Computed values

When the In(001)–monolayer GaSe interface is calculated with r2SCAN+rVV10, the work of separation without relaxation is 0.315 J m-2, the height of the monolayer above the substrate surface is 3.35 Å, the WF of the contact is 3.98 eV and the vacuum-level shift ΔE_vac upon sheet adsorption is 0.0456 eV.
We ran r2SCAN+rVV10 on the TiN(110)–monolayer PtSe2 interface (remark: the sheet didn't stay whole) and found that its work of separation without relaxation is 1.57 J m-2, its height of the monolayer above the substrate surface is 2.49 Å, its WF of the contact is 3.10 eV and its vacuum-level shift ΔE_vac upon sheet adsorption is 1.71 eV.
We ran r2SCAN+rVV10 on the Sn(101)–monolayer Sb2Te3 interface and found that its work of separation without relaxation is 0.435 J m-2, its height of the monolayer above the substrate surface is 2.87 Å, its WF of the contact is 4.38 eV and its vacuum-level shift ΔE_vac upon sheet adsorption is 0.0140 eV.
When the In(001)–monolayer SnSe interface is calculated with r2SCAN+rVV10, the work of separation without relaxation is 0.508 J m-2, the height of the monolayer above the substrate surface is 3.091 Å, the WF of the contact is 3.973 eV and the vacuum-level shift ΔE_vac upon sheet adsorption is -0.021 eV.
When the Tl(0001)–monolayer PbI2 interface is calculated with r2SCAN+rVV10, the work of separation without relaxation is 0.269 J m-2, the height of the monolayer above the substrate surface is 3.43 Å, the WF of the contact is 3.58 eV and the vacuum-level shift ΔE_vac upon sheet adsorption is 0.113 eV.
When the Ag(111)–monolayer SnS2 interface is calculated with r2SCAN+rVV10, the work of separation without relaxation is 0.902 J m-2, the height of the monolayer above the substrate surface is 2.39 Å, the WF of the contact is 4.50 eV and the vacuum-level shift ΔE_vac upon sheet adsorption is 0.564 eV.
We ran r2SCAN+rVV10 on the CoSi2(110)–monolayer MoSi2N4 interface and found that its work of separation without relaxation is 0.343 J m-2, its height of the monolayer above the substrate surface is 3.46 Å, its WF of the contact is 5.06 eV and its vacuum-level shift ΔE_vac upon sheet adsorption is -0.407 eV.
We ran r2SCAN+rVV10 on the Sc(0001)–monolayer GaSe interface (remark: the sheet didn't stay whole) and found that its work of separation without relaxation is 4.680 J m-2, its height of the monolayer above the substrate surface is 1.981 Å, its WF of the contact is 3.693 eV and its vacuum-level shift ΔE_vac upon sheet adsorption is 1.181 eV.
When monolayer Bi2Te3 on W(110) is calculated with r2SCAN+rVV10 (remark: the sheet didn't stay whole), the work of separation without relaxation is 4.148 J m-2, the height of the monolayer above the substrate surface is 2.151 Å, the WF of the contact is 4.996 eV and the vacuum-level shift ΔE_vac upon sheet adsorption is 0.002 eV.
We ran r2SCAN+rVV10 on the Ca2N–monolayer SnSe interface (remark: the sheet didn't stay whole) and found that its work of separation without relaxation is 2.35 J m-2, its WF of the contact is 3.62 eV and its vacuum-level shift ΔE_vac upon sheet adsorption is 0.561 eV.
When the VTe2–monolayer α-In2Se3 (octahedral In down) interface is calculated with r2SCAN+rVV10, the work of separation without relaxation is 0.267 J m-2, the height of the monolayer above the substrate surface is 3.561 Å, the WF of the contact is 4.828 eV and the vacuum-level shift ΔE_vac upon sheet adsorption is -0.876 eV.
We ran r2SCAN+rVV10 on monolayer WS2 on ZrSiTe and found that its work of separation without relaxation is 0.287 J m-2, its height of the monolayer above the substrate surface is 3.52 Å, its WF of the contact is 4.89 eV and its vacuum-level shift ΔE_vac upon sheet adsorption is 0.0577 eV.